DFT results

formula	symmetry	method	London magnetic penetration depth of the defect-free crystal (r2SCAN plus any SOC correction) [nm]	clean-limit coherence length (r2SCAN, with any SOC correction) [nm]	λ⟨ω²⟩ (r2SCAN, with any SOC correction) [meV²]	Allen-Dynes logarithmic average frequency ω_ln (r2SCAN, any SOC correction included) [meV]
BaPd2In3	Cmcm	r²SCAN	68	576	59	8.7
Sr2PdAl2	C2/c	r²SCAN	89	1256	115	12.1